tetragonal Ag4 Au1 Ba2 Zn3 [P-4m2]
functional: DFT-r2SCAN
reflectance (450 nm): 69 %
reflectance (550 nm): 73 %
reflectance (633 nm): 66 %
reflectance (650 nm): 65 %

monoclinic As1 Ge1 P1 Zn1 [Cc]
functional: DFT-r2SCAN
bulk over shear modulus: 1.55
longitudinal sound speed: 5.46 km/s
transverse sound speed: 3.21 km/s
mean sound speed: 3.56 km/s
Debye temperature: 383 K
minimum lattice thermal conductivity: 0.86 W/(m K)

HgSiPH [P3m1]
functional: r²SCAN+rVV10
hole mass (in the ab plane): 0.47 m_e
hole mass (along c): 1.3 m_e

Ca5AuGa4 [P4/mmm]
functional: DFT-r2SCAN
interband ε2 (3 eV): 7.3
interband ε2 (5 eV): 4.4

hexagonal Ca1 In2 P2 [P6$_{3}$/mmc], point defect $\mathrm{S_{P}}$
functional: DFT-HSE06
remark: further charges may be stable
transition level above valence band (+1/-1): 1.04 eV
transition level below conduction band (+1/-1): 0.08 eV

Nb2C [P-3m1], Sn substituting for Nb, 1 in 18
functional: SG4
density of states within about 0.4 eV of the Fermi level: 0.453 states/eV per atom

Ti2NbV2Fe [C2/m], -3% biaxial strain in the (100) plane
functional: DFT-HSE06
volume: 14.4 Å³/atom

rhombohedral La4 Na3 Se8 Tl1 [R-3m]
functional: r²SCAN+rVV10
volume: 29.3 Å³/atom

orthorhombic Cu1 La2 Pt1 Si4 [Amm2]
functional: DFT-r2SCAN
reflectance (450 nm): 47 %
reflectance (550 nm): 51 %
reflectance (633 nm): 52 %
reflectance (650 nm): 53 %

orthorhombic In3 Sb1 Te2 [Immm]
functional: r²SCAN+rVV10
interband ε2 (0.5 eV): 34
interband ε2 (0.75 eV): 11
interband ε2 (1 eV): 6.6
interband ε2 (1.25 eV): 6.6
interband ε2 (1.5 eV): 8.4
interband ε2 (2 eV): 22

Ni6GaGe [Fm-3m]
functional: DFT-r2SCAN
energy of formation: -0.26 eV/atom

Ruddlesden–Popper Sr$_{3}$Ir$_{2}$O$_{7}$ [I4/mmm]
functional: DFT-r2SCAN
permittivity at 633 nm (ε1): 3.9
permittivity at 633 nm (ε2): 0.52

trigonal C1 Si6 Sn1 [P3m1]
functional: mBEEF
energy of formation: 0.44 eV/atom

trigonal Cl6 Pd1 Zn1 [P-31c]
functional: r²SCAN+rVV10
hole mass (in the ab plane): 4.9 m_e
hole mass (along c): 4.0 m_e

tetragonal Ba2 F2 Se1 [I4/mmm]
functional: r²SCAN+rVV10
remark: without LO-TO splitting
top optical phonon: 275 cm-1

Fr2YbAgCl6 [Fm-3m]
functional: r²SCAN+rVV10 shifted to the HSE06 gap
refractive index at long wavelengths: 1.90
electronic permittivity: 3.60
refractive index at 589 nm: 2.09
onset of direct absorption at 1 per μm: 2.65 eV
calculated onset above band gap: 0.04 eV
onset of direct absorption at 10 per μm: 2.78 eV